Within r²SCAN+rVV10, RbTlLaYSe4 (P2/m) is found to have a hydrogenic acceptor ionization energy E$_{A}$ of 32.8 meV, an acceptor Bohr radius of 13.5 Å and a total (electronic + ionic) dielectric constant ε$_{0}$ for screening of a point charge of 16.6.